DFT-r2SCAN predicts that TiNiGe in Pnma, #62 has a magnetic moment of 0.00 μB per formula unit.
DFT-r2SCAN gives Sc2SnTe in P-6m2 a net magnetisation of 0.00 μB per formula unit.
DFT-HSE06 predicts that Ag3Te2 in P-421m, #113 has a magnetic moment of 0.00 μB per formula unit.
DFT (LDA) predicts that Fe4P in Pm-3m, #221 (remark: doubtful; another spin order may be lower) has a net magnetic moment of 7.15 μB/formula unit.
r2SCAN+rVV10 predicts that LuBiO2Cl2 in Amm2, #38 has a total spin moment of 0.00 μB/formula unit.
DFT-r2SCAN gives Cu2SnTe2S in Imm2, #44 a magnetic moment of 0.00 μB/formula unit.
r2SCANh predicts that C14 ScMn2 has a magnetic moment of 0.04 μB/formula unit.
DFT-r2SCAN predicts that CaLuSe2 in I41/amd has a magnetic moment of 0.00 μB/formula unit.